DFT results

We ran HSE06 + spin-orbit coupling on p-type conduction in monoclinic SrGe(PO4)2 (C2/c, monoclinic) and found that its 900 K Seebeck coefficient when doped to 1e+18 carriers per cubic centimeter is 773 μV/K, its 900 K Seebeck coefficient when doped to 1e+19 carriers per cubic centimeter is 575 μV/K, its 900 K Seebeck coefficient when doped to 1e+20 carriers per cubic centimeter is 378 μV/K and its 900 K Seebeck coefficient when doped to 1e+21 carriers per cubic centimeter is 186 μV/K.